tetragonal CuNiBaGe2 [No. 119] | r2SCAN | free-carrier plasma energy without interband screening 4.63 eV | smallest eigenvalue of the unscreened plasma frequency tensor 3.28 eV | lowest-energy plasmon 12.19 eV | plasmonic FOM (−Re ε/Im ε) at 633 nm 0.34 | solar-weighted absorptance of an optically thick sample 44 % | visible light transmittance of a 10 nm film 43 %
monoclinic ordered CuAlTe1.5Se0.5 [No. 5] | r2SCAN's bands fitted to HSE06's (with spin-orbit coupling) | band gap used in the calculation (HSE06 with spin-orbit coupling) 1.89 eV